DFT results

r2SCANh gives ZnMg2N2 (I4/mmm) a magnetic moment of 0.00 μB/formula unit.